Simulation summary

* HfNbMoAl [F-43m]: r2SCAN meta-GGA mean Bader basin volume (Hf) 14.9 Å³, mean Bader basin volume (Nb) 17.5 Å³, mean Bader basin volume (Mo) 21.7 Å³, mean Bader basin volume (Al) 16.2 Å³
* orthorhombic ordered BaMg₀.₅Zn₁.₅ [Cmcm]: r2SCAN meta-GGA mean Bader basin volume (Ba) 33.1 Å³, mean Bader basin volume (Mg) 25.7 Å³, mean Bader basin volume (Zn) 28.0 Å³
* Sr4Pd2Al3 [C2/m]: r2SCAN meta-GGA mean Bader basin volume (Sr) 25.8 Å³, mean Bader basin volume (Pd) 34.7 Å³, mean Bader basin volume (Al) 27.8 Å³
* orthorhombic ordered Mg₀.₃₇₅Zn₀.₆₂₅ [Cmmm]: r2SCAN meta-GGA mean Bader basin volume (Mg) 6.3 Å³, mean Bader basin volume (Zn) 22.7 Å³